Calculated properties

Task: estimate the r2SCAN result for Na3Ca2SbO6 (Fddd).
Answer: mean electron effective mass 0.44 m_e

Task: estimate the r²SCAN+rVV10 result for MgCa2F6 (P-31m).
Answer: mean electron effective mass 0.57 m_e

Task: estimate the TASK result for CsAg3Br4 (Pm-3m).
Answer: mean electron effective mass 0.32 m_e

Q: What does r²SCAN+U give for Ra2FePuO6 (Fm-3m)?
A: The mean electron effective mass is 34.00 m_e.

Task: estimate the revTPSS result for Li3Y3Pd2PtSi3 (Imm2) (remark: doubtful).
Answer: mean electron effective mass 0.72 m_e

Q: What does LDA (VWN) give for Na2LiSb (P63/mmc)?
A: The mean electron effective mass is 0.10 m_e.

Q: What does r²SCAN+rVV10 give for Fr2CoS2 (Ibam)?
A: The mean electron effective mass is 4.90 m_e.

Task: estimate the r²SCAN+U+rVV10 result for CoPuBr6 (C2/m).
Answer: mean electron effective mass 35.00 m_e

Task: estimate the r²SCAN+rVV10 result for C30H24N6 (P-1).
Answer: mean electron effective mass 3.90 m_e

Q: What does PBEsol give for CaCd2Al2Se6 (P1)?
A: The mean electron effective mass is 0.22 m_e.

Task: estimate the r²SCAN+rVV10 result for NbPCl10 (P-1).
Answer: mean electron effective mass 3.60 m_e

Q: What does r²SCAN+rVV10 give for K4BiH (Cmcm)?
A: The mean electron effective mass is 0.46 m_e.

Q: What does SCAN+rVV10 give for LiCo2GaSe4 (I-42m)?
A: The mean electron effective mass is 1.69 m_e.

Task: estimate the PBEsol result for Cs2CaMn2Te4 (C2/m) ((010) in-plane biaxial strain of +0.8%).
Answer: mean electron effective mass 3.37 m_e

Q: What does r2SCAN give for K2Be(SO4)2·2H2O (P21/c)?
A: The mean electron effective mass is 0.57 m_e.

Task: estimate the r2SCAN result for La6MoS12 (R-3) (remark: doubtful).
Answer: mean electron effective mass 1.14 m_e

Task: estimate the r2SCAN result for In12Ga4Ir2O15 (Pnn2).
Answer: mean electron effective mass 0.23 m_e

Task: estimate the r²SCAN+U+rVV10 result for FeF2·2H2O (C2/m).
Answer: mean electron effective mass 0.70 m_e

Q: What does r2SCAN give for Sr3CuRhO6 (C2/c)?
A: The mean electron effective mass is 7.20 m_e.

Q: What does PBEsol give for In2Al3P5 (R3m) ((0001) in-plane biaxial strain of -1%)?
A: The mean electron effective mass is 0.35 m_e.

Task: estimate the r2SCAN result for Na2SrAl4Si4O16 (Iba2).
Answer: mean electron effective mass 0.49 m_e

Q: What does r2SCAN give for Mg2BiSbO6 (R-3)?
A: The mean electron effective mass is 0.79 m_e.

Q: What does LDA give for Ba2Bi2O5 (P21/c) (+1.5% uniaxial strain along [010], other dimensions held)?
A: The mean electron effective mass is 0.57 m_e.

Task: estimate the r²SCAN+rVV10 result for C4H4ClN3 (Cmce).
Answer: mean electron effective mass 1.90 m_e